With GGA-PBEsol, we obtain for Lu2PdAg (Fm-3m) a cell volume (Z = 4) of 327.0 Å³.
With r2SCAN meta-GGA, we obtain for MnCo10Al9 (I4/m) a cell volume of 455.6 Å³, a number of atoms in the cell of 40 and a volume per atom of 11.39 Å³.
With MACE-MPA-0 (machine-learned potential), we obtain for Pb2Zn3SeTe4 (I4mm) a cell volume (Z = 2) of 587.8 Å³.
With PET-OMAD-S (machine-learned potential), we obtain for AlB2As2Sb (P3m1) a cell volume of 108.6 Å³, a number of formula units Z of 1 and a volume per atom of 18.10 Å³.
With r2SCAN meta-GGA, we obtain for Rb4Sc14Se14S7 (C2/m) a cell volume (78 atoms) of 1987 Å³.
Calculations on Ti2HfMoC4 (C2/m) with PET-OMAD-S (machine-learned potential) yield a cell volume of 167.9 Å³ and a number of atoms in the cell of 16.
With r2SCAN meta-GGA, we obtain for CrV3C2N2 (P-6m2) a cell volume of 70.92 Å³, a number of formula units Z of 1 and a volume per atom of 8.865 Å³.
Calculations on C4H4N2O3 (P-1) with rVV10 yield a cell volume (26 atoms) of 231.3 Å³.